According to r2SCAN+rVV10, Cs<sub>2</sub>La<sub>2</sub>PaSe<sub>6</sub> (space group C2/m) has an averaged Cs self-IFC of 27 N/m, an averaged La self-IFC of 116 N/m, an averaged Pa self-IFC of 176 N/m and an averaged Se self-IFC of 77 N/m. At the DFT (r2SCAN) level, β-antimony dioxide shows an averaged Sb self-IFC of 396 N/m and an averaged O self-IFC of 225 N/m. According to DFT (r2SCAN), RbUO<sub>3</sub>Cl (space group P2<sub>1</sub>/m) has an averaged Rb self-IFC of 31 N/m, an averaged U self-IFC of 687 N/m, an averaged O self-IFC of 207 N/m and an averaged Cl self-IFC of 46 N/m. At the r2SCAN+rVV10 level, CsGa<sub>3</sub>S<sub>5</sub> (space group P2<sub>1</sub>/c) shows an averaged Cs self-IFC of 25 N/m, an averaged Ga self-IFC of 194 N/m and an averaged S self-IFC of 147 N/m. At the DFT (r2SCAN) level, MgTiIrAl (space group F-43m) shows an averaged Mg self-IFC of 138 N/m, an averaged Ti self-IFC of 206 N/m, an averaged Ir self-IFC of 168 N/m and an averaged Al self-IFC of 147 N/m. According to DFT (r2SCAN), Zr<sub>5</sub>AgSb<sub>3</sub> (space group P6<sub>3</sub>/mcm) has an averaged Zr self-IFC of 140 N/m, an averaged Ag self-IFC of 100 N/m and an averaged Sb self-IFC of 142 N/m. According to r2SCAN+rVV10, Ba<sub>3</sub>B<sub>2</sub>S<sub>6</sub> (space group C2/c) has an averaged Ba self-IFC of 73 N/m, an averaged B self-IFC of 286 N/m and an averaged S self-IFC of 149 N/m. At the DFT (r2SCAN) level, KFe<sub>2</sub>S<sub>3</sub> (space group Cmcm) shows an averaged K self-IFC of 14 N/m, an averaged Fe self-IFC of 192 N/m and an averaged S self-IFC of 129 N/m. According to r2SCAN+rVV10, barium tetrachloroaluminate (BaAl<sub>2</sub>Cl<sub>8</sub>) (space group P2/c) has an averaged Ba self-IFC of 71 N/m, an averaged Al self-IFC of 269 N/m and an averaged Cl self-IFC of 93 N/m. According to r2SCAN+rVV10, SiAsSe3 (space group R-3) has an averaged Si self-IFC of 252 N/m, an averaged As self-IFC of 125 N/m and an averaged Se self-IFC of 117 N/m. According to DFT (r2SCAN), YAuGe (space group P6<sub>3</sub>mc) has an averaged Y self-IFC of 102 N/m, an averaged Au self-IFC of 91 N/m and an averaged Ge self-IFC of 125 N/m. According to DFT (r2SCAN), epsilon-trinickel nitride has an averaged Ni self-IFC of 159 N/m and an averaged N self-IFC of 255 N/m. According to r2SCAN+rVV10, SnP<sub>2</sub>Se<sub>3</sub>S<sub>3</sub> (space group R3) has an averaged Sn self-IFC of 145 N/m, an averaged P self-IFC of 325 N/m, an averaged Se self-IFC of 127 N/m and an averaged S self-IFC of 144 N/m. At the r2SCAN+rVV10 level, W2Te3Se (space group Pm) shows an averaged W self-IFC of 297 N/m, an averaged Te self-IFC of 146 N/m and an averaged Se self-IFC of 179 N/m. At the DFT (r2SCAN) level, Na2UTe2O10 (space group C2/m) shows an averaged Na self-IFC of 38 N/m, an averaged U self-IFC of 733 N/m, an averaged Te self-IFC of 702 N/m and an averaged O self-IFC of 234 N/m. At the r2SCAN+rVV10 level, AlAsS<sub>3</sub> (space group C2/m) shows an averaged Al self-IFC of 180 N/m, an averaged As self-IFC of 183 N/m and an averaged S self-IFC of 142 N/m. According to r2SCAN+rVV10, Ag<sub>2</sub>CdGeTe<sub>3</sub>Se (space group Cm) has an averaged Ag self-IFC of 56 N/m, an averaged Cd self-IFC of 67 N/m, an averaged Ge self-IFC of 160 N/m, an averaged Te self-IFC of 110 N/m and an averaged Se self-IFC of 115 N/m. According to DFT (r2SCAN), InGaN<sub>2</sub> (space group Pmc2<sub>1</sub>) has an averaged In self-IFC of 255 N/m, an averaged Ga self-IFC of 270 N/m and an averaged N self-IFC of 260 N/m. At the DFT (r2SCAN) level, MgTiN<sub>2</sub> (space group Pnma) shows an averaged Mg self-IFC of 182 N/m, an averaged Ti self-IFC of 353 N/m and an averaged N self-IFC of 249 N/m. According to DFT (r2SCAN), BaRh2P2 (space group I4/mmm) has an averaged Ba self-IFC of 52 N/m, an averaged Rh self-IFC of 212 N/m and an averaged P self-IFC of 151 N/m. According to DFT (r2SCAN), Hf<sub>6</sub>N (space group P-31m) has an averaged Hf self-IFC of 164 N/m and an averaged N self-IFC of 194 N/m. At the DFT (r2SCAN) level, Mg<sub>2</sub>Al<sub>17</sub> (space group R-3m) shows an averaged Mg self-IFC of 27 N/m and an averaged Al self-IFC of 88 N/m. According to r2SCAN+U, MnZr(BO<sub>3</sub>)<sub>2</sub> (space group R-3) has an averaged Mn self-IFC of 119 N/m, an averaged Zr self-IFC of 337 N/m, an averaged B self-IFC of 606 N/m and an averaged O self-IFC of 321 N/m. According to r2SCAN+rVV10, TiMoTe<sub>3</sub>F (space group P3m1) has an averaged Ti self-IFC of 127 N/m, an averaged Mo self-IFC of 284 N/m, an averaged Te self-IFC of 156 N/m and an averaged F self-IFC of 50 N/m. According to r2SCAN+U, AgCoInF6 (space group P-31c) has an averaged Ag self-IFC of 53 N/m, an averaged Co self-IFC of 205 N/m, an averaged In self-IFC of 340 N/m and an averaged F self-IFC of 107 N/m. At the DFT (r2SCAN) level, Rb2GeSi3O9 (space group P63/m) shows an averaged Rb self-IFC of 47 N/m, an averaged Ge self-IFC of 439 N/m, an averaged Si self-IFC of 749 N/m and an averaged O self-IFC of 342 N/m. According to DFT (r2SCAN), T′-lanthanum copper oxide (space group I4/mmm) has an averaged La self-IFC of 212 N/m, an averaged Cu self-IFC of 162 N/m and an averaged O self-IFC of 126 N/m. At the DFT (r2SCAN) level, Ag<sub>2</sub>BeSnS<sub>4</sub> (space group I-42m) shows an averaged Ag self-IFC of 47 N/m, an averaged Be self-IFC of 111 N/m, an averaged Sn self-IFC of 215 N/m and an averaged S self-IFC of 137 N/m. According to DFT (r2SCAN), SnWO4 (space group P21/c) has an averaged Sn self-IFC of 114 N/m, an averaged W self-IFC of 744 N/m and an averaged O self-IFC of 233 N/m. According to r2SCAN+rVV10, SrCaSe<sub>2</sub> (space group R-3m) has an averaged Sr self-IFC of 84 N/m, an averaged Ca self-IFC of 73 N/m and an averaged Se self-IFC of 81 N/m. At the DFT (r2SCAN) level, Cu3VSe2S2 (space group Cmm2) shows an averaged Cu self-IFC of 94 N/m, an averaged V self-IFC of 334 N/m, an averaged Se self-IFC of 154 N/m and an averaged S self-IFC of 173 N/m. According to DFT (r2SCAN), LuBiO<sub>2</sub> (space group R-3m) has an averaged Lu self-IFC of 211 N/m, an averaged Bi self-IFC of 80 N/m and an averaged O self-IFC of 142 N/m.